Fe7Co [Im-3m] by r2SCAN meta-GGA => share of the positive part of the expansion at 300 K that modes with a negative Grüneisen parameter cancel, by r2SCAN 0.00 %, mean linear thermal expansion at 300 K in the full quasi-harmonic approximation by r2SCAN 12.0 10⁻⁶/K